DFT results

Al4PdRh [C2/m] by DFT-r2SCAN => free-carrier plasma energy without interband screening 4.38 eV, minimum unscreened plasma energy over polarizations 3.32 eV, lowest volume plasmon energy E_p 18.42 eV, solar-weighted absorptance of an optically thick sample 48 %, daylight transmission at 10 nm thickness 23 %, energy width ΔE of the hyperbolic window 0.00 eV
SnGeO4 [Cmmm], Al atom occupying a Sn lattice site, at the allowed chemical potentials that minimize its formation energy by r2SCAN with HSE06 band edges (remark: further charges may be stable) => ΔE_f(q = -1) with the Fermi energy at the VBM 2.25 eV